formula	space group	case	functional	remark	result
tetragonal Hf$_2$ZrMo	P4/mmm, tetragonal	-	DFT (r2SCAN)	-	closest Hf–Mo contact distance 2.84 angstrom; closest Hf–Zr contact distance 3.17 angstrom
orthorhombic Ba$_2$TmInSe$_5$	Cmc2$_1$, orthorhombic	(100) face, terminated by a half layer of Ba$_2$TmInSe$_5$ over Ba$_2$TmInSe$_5$	r2SCAN+rVV10	-	surface energy σ 0.83 J/m²
Ba2Ru3O10	C2/m	at 300 K	DFT (r2SCAN)	-	lattice thermal conductivity along the a axis within a single 100 nm grain 1.4 W m⁻¹ K⁻¹; κ$_L$ along b in a single 100 nm grain 1.3 W m⁻¹ K⁻¹; lattice thermal conductivity along the c axis within a single 100 nm grain 1.4 W m⁻¹ K⁻¹
NaSc2UO6	R3	-	r2SCAN+U	-	formation energy -3.45 eV/atom
triclinic Sr$_{18}$Ni$_{13}$O$_{42}$	P1, triclinic	-	r2SCAN+U shifted to the HSE06 gap	-	calculated E$_{onset}$ − E$_g$ 0.36 eV; direct absorption onset at α = 10 μm⁻¹ 3.07 eV; coefficient of direct absorption for 589 nm light 0.00 per μm; limiting efficiency of a 0.5-micrometre-thick solar cell based on the direct absorption spectrum 9.9 %
LiAgF3	Cmmm	-	DFT (r2SCAN)	-	maximum magnetic moment on an individual atom 0.57 μB; magnetisation μ$_{0M}$ 0.00 T
Tl3NpSb2Te6	C2/m	-	r2SCAN+rVV10 shifted to the HSE06 gap	-	refractive index for 589 nm light polarised at an angle of 11° to the a-axis 5.63; refractive index at 589 nm for light polarized at 17° to b 5.99; n at 589 nm along the indicatrix axis 20° from the crystallographic c axis 6.06
hexagonal SnZnS$_2$	P6$_3$mc, hexagonal	lattice parameters set to SnZnSe$_2$ values	r2SCAN+rVV10	-	mean nearest-neighbor separation 2.507 angstrom; mean distance between the sulfur site and the 3 closest atoms 2.509 angstrom
orthorhombic ScPdAg	Cmcm, orthorhombic	-	DFT (r2SCAN)	metallic, and in good metals electrons carry most of the heat	Pugh's ductility index (B/G) 3.40; longitudinal elastic wave velocity (v$_l$) 4.36 km s⁻¹; transverse sound velocity 2.00 km s⁻¹; v$_m$ 2.26 km s⁻¹; Debye temp. 259 K; minimal lattice thermal conductivity (k$_{min}$) 0.69 W m⁻¹ K⁻¹
HfSn2Se6	C2/m	-	DFT (r2SCAN)	doubtful: it includes the strain energy of another functional's geometry	formation energy -0.76 eV/atom
A15 V$_3$Ni	-	W at infinite dilution	DFT (r2SCAN)	it replaces Ni; with a chemical potential of -0.68 eV for the replaced atom	solution enthalpy referenced to the pure solute element 0.14 eV
MgPo	F-43m	-	hybrid DFT (HSE06)	-	calculated minimum direct energy gap 1.825 eV; reciprocal of the direction-averaged inverse hole effective mass 0.276 mₑ; G$_{VRH}$ 11.32 GPa; Young's modulus (Voigt–Reuss–Hill average) 30.36 GPa; elastic tensor component C$_{11}$ 41.22 GPa; elastic tensor component C$_{12}$ 27.25 GPa